Computed values

Q: What does r2SCAN+rVV10 give for TiP2Se6 (R3)?
A: The vibrational free energy (50 K) is 36 meV/atom, the vibrational free energy (100 K) is 32 meV/atom, the vibrational free energy (200 K) is 12 meV/atom, the vibrational free energy (298 K) is -18 meV/atom, the vibrational free energy (600 K) is -151 meV/atom and the vibrational free energy (1000 K) is -385 meV/atom.

Task: estimate the r2SCAN+U result for FeGaF5 (C2/m).
Answer: formation energy -2.73 eV per atom

Q: What does HSE06 + spin-orbit coupling give for the In0.3125Al0.6875As0.6875P0.3125/AlAs heterojunction, coherently strained to (110)-oriented GaAs?
A: The electron barrier from the first layer into the second is -0.005 eV, the hole barrier from the first layer into the second is 0.166 eV, the calculated first layer's gap is 1.808 eV and the calculated second layer's gap is 1.969 eV.

Q: What does r2SCAN with HSE06 band edges give for hydrogen at an interstitial site (H_i) in YCuW2O8 (P-1) (defect formation energy minimized over growth conditions)?
A: The formation energy with Fermi level in mid gap is 1.11 eV.

Task: estimate the DFT (PBEsol) result for Rb2Ag2ThO4 (C2/m).
Answer: lowest optical phonon at the zone centre (negative if imaginary) 49.03 cm⁻¹, mean electronic relative permittivity 4.445 and long-wavelength refractive index (mean over directions) 2.108

Q: What does r2SCAN meta-GGA give for NiCr2S4 (Fd-3m)?
A: The field gradient's asymmetry (S) is 0.00, the quadrupole coupling size (S) is 4.01 MHz and the highest NQR line (S) is 2.01 MHz.

Q: What does r2SCAN+rVV10 shifted to the HSE06 gap give for KSnAsS5 (Pbam)?
A: The calculated onset above band gap is 0.06 eV, the onset of direct absorption at 10 per μm is 2.97 eV, the direct absorption at 589 nm is 0.00 per μm and the efficiency of an ideal solar cell 0.5 μm thick by direct absorption is 9.0 %.

Q: What does r2SCAN meta-GGA give for LiSrLaTeO6 (F-43m)?
A: The energy above hull is 16 meV/atom, the cohesive energy is 5.18 eV/atom, the density is 6.24 g/cm³ and the formation energy with spin-orbit coupling is -2.512 eV/atom.

Task: estimate the DFT (PBEsol) result for manganese substituting for chromium (Mn_Cr) (site 2 of 2) in SrYCr2O8 (I-4m2) (1 in every 6 substituted).
Answer: density of states within about 0.4 eV of the Fermi level 0.456 states/eV per atom, spin polarisation near the Fermi level 42.00 %, net spin moment of the cell 3.528 μB and largest spin moment on one atom 1.402 μB

Q: What does HSEsol give for CrB-type YGe ((001) biaxial strain, ε = -0.8%)?
A: The lowest optical phonon at the zone centre (negative if imaginary) is 117.7 cm⁻¹.

Q: What does HSE06 + spin-orbit coupling give for electrons in SrAgAsO4 (Cmcm)?
A: The Seebeck coefficient at 600 K (doping 1e+18 per cm³) is -462 μV/K, the Seebeck coefficient at 600 K (doping 1e+19 per cm³) is -268 μV/K and the Seebeck coefficient at 600 K (doping 1e+20 per cm³) is -102 μV/K.

Task: estimate the r2SCAN+rVV10, against HSE06's band edges result for antimony substituting for selenium (Sb_Se) in ordered Mg0.5Cd0.5Te0.25Se0.75 (C2).
Answer: defect's acceptor level, above the valence-band top 1.44 eV, defect's deepest level, from the nearer band edge 0.95 eV, peak of the defect's emission 0.58 eV and defect's classical barrier to capture 0.22 eV

Q: What does PBEsol+DMFT give for MgMnCoPt (P-42m) ((100) biaxial strain, ε = -1%)?
A: The largest lasting moment of a d shell in the paramagnet is 3.690 μB and the largest instantaneous moment of a d shell is 3.817 μB.

Task: estimate the r2SCAN meta-GGA result for TiNiPtGa (I-4m2).
Answer: net magnetic moment 0.26 μB per atom

Q: What does DFT-LDA give for PdNiCuSi (I-4m2)?
A: The density of states within about 0.2 eV of the Fermi level is 0.401 states/eV per atom and the mean Fermi velocity is 6.397 10⁵ m/s.

Q: What does r2SCAN meta-GGA give for BaRuF6 (P-1)?
A: The Curie Weiss temperature is 1.3 K.

Q: What does r2SCAN meta-GGA give for Hf2NiZn (P4/mmm)?
A: The colour CIELAB (L*) is 75, the colour CIELAB (a*) is 1, the colour CIELAB (b*) is 0.00 and the colour CIELAB (C*) is 1.

Task: estimate the r2SCAN+rVV10 result for AuBr(001) grown on SrZn2As2(10-11).
Answer: work of separation 0.30 J/m², shortest distance across 3.14 Å and interface dipole 0.00 eV

Q: What does DFT-LDA give for CaCd2ZnTe4 (R3m)?
A: The formation energy is -0.60 eV per atom.

Q: What does r2SCAN meta-GGA give for CsNpOsO6 (Imma)?
A: The mean Bader basin volume (Cs) is 37.6 Å³, the mean Bader basin volume (Np) is 14.2 Å³, the mean Bader basin volume (Os) is 10.5 Å³ and the mean Bader basin volume (O) is 14.5 Å³.

Task: estimate the r2SCAN+U result for ordered Sr0.5Ca2.5Mn2GaO8 (Pm).
Answer: electrons per atom (filled shells, Mn 3d) 4.9, band centre from the Fermi level (filled shells, Mn 3d) -4.46 eV, electrons per atom (filled shells, Ga 4s) 0.5, band centre from the Fermi level (filled shells, Ga 4s) -7.07 eV, electrons per atom (filled shells, Ga 4p) 0.8 and band centre from the Fermi level (filled shells, Ga 4p) -4.79 eV

Task: estimate the r2SCAN+U result for NaCoRuCl6 (C2).
Answer: mean Bader charge (Na) 0.90 e, mean Bader charge (Co) 1.28 e, mean Bader charge (Ru) 1.23 e and mean Bader charge (Cl) -0.57 e

Task: estimate the r2SCAN meta-GGA result for Nb6AlSn (Pm-3).
Answer: interband ε2 (0.5 eV) 88, interband ε2 (0.75 eV) 54, interband ε2 (1 eV) 38, interband ε2 (1.25 eV) 38, interband ε2 (1.5 eV) 31 and interband ε2 (2 eV) 26

Q: What does r2SCAN+rVV10 give for BeSe(110) grown on LaYO3(001)?
A: The work of separation is 1.61 J/m², the shortest distance across is 1.56 Å and the interface dipole is 3.41 eV.